{"compound": "PoTi", "space_group": "P6₃/mmc, #194", "method": "HSE06", "volume of the conventional unit cell (4 atoms) [Å³]": 92.57, "volume per atom [Å³]": 23.14}
{"compound": "Ba2ScRhO6", "space_group": "Fm-3m", "method": "r2SCAN", "volume of the conventional unit cell [Å³]": 536.4, "number of atoms in the cell": 40}
{"compound": "full-Heusler Ni2HfSn", "space_group": "Fm-3m", "method": "r2SCANh", "volume of the conventional unit cell [Å³]": 239.8, "number of formula units Z": 4, "volume per atom [Å³]": 14.99}
{"compound": "Br₆CeK₂", "space_group": "C2/m, #12", "method": "r2SCAN+rVV10", "volume of the conventional unit cell [Å³]": 619.4, "number of formula units Z": 2}